{"formula": "alpha-MnS", "sg": "Fm-3m, cubic", "xc": "r2SCAN, fully quasi-harmonic", "fully quasi-harmonic mean linear thermal expansivity at room temperature computed with r2SCAN [ppm/°C]": 15.7}
{"formula": "AgIO4", "sg": "I41/a", "xc": "r2SCAN meta-GGA", "magnetization M [μ_B/atom]": 0.0}
{"formula": "orthorhombic FeKO2", "sg": "Pna21, orthorhombic", "case": "gap: own, wavelength: 589, thickness: 500", "xc": "r2SCAN+U", "Abbe's number": 11.8}
{"formula": "tetragonal MgNaGe", "sg": "P4/nmm, tetragonal", "xc": "DFT (PBEsol)", "formation energy from the elements [eV atom⁻¹]": -0.1}
{"formula": "trigonal WTaGe", "sg": "P3m1, trigonal", "xc": "r2SCAN meta-GGA", "frequency of the lowest Γ-point optical mode (negative values denote imaginary frequencies) [cm-1]": 87.29}
{"formula": "hcp Sc", "xc": "DFT (PBEsol)", "frequency of the lowest Γ-point optical mode (negative values denote imaginary frequencies) [cm-1]": 136.7, "ab-plane electron-phonon resistivity at room temperature [μΩ-cm]": 62.67, "phonon-induced electrical resistivity in the c direction at room temperature [μΩ-cm]": 24.75, "electron-phonon mass enhancement parameter λ": 0.504, "electron MFP at room temperature [nm]": 2.272, "measured": "resistivity = 64.2 μΩ cm (α, hcp (A3), in the basal plane, 298 K), resistivity = 26.88 μΩ cm (hcp, α, along c, 300 K)"}
{"formula": "Ba2Sr", "sg": "Cmmm", "xc": "r2SCAN meta-GGA", "volume per atom [Å³/atom]": 62}
{"formula": "KBa2AgO4", "sg": "I4/mmm", "xc": "r2SCAN+rVV10", "density [g/cm3]": 5.75, "E_hull (compound itself excluded from the hull) [meV per atom]": -19, "E_coh per atom [eV atom⁻¹]": 4.40}